We ran r²SCAN+rVV10 on FeCo(110) with a Mg(OH)2(0001) overlayer (remark: this method missed its lab check) and found that its static permittivity of the film along the normal is 4.17.
We ran r²SCAN+rVV10 on Fd-3m MgAl2O4(100) on Fm-3m Ni(100) (remark: this method missed its lab check) and found that its static permittivity of the film along the normal is 7.97.
When P4/nmm LaOBr(001) on Fm-3m Cu(100) is calculated with r²SCAN+rVV10 (remark: this method missed its lab check), the static permittivity of the film along the normal is 11.1.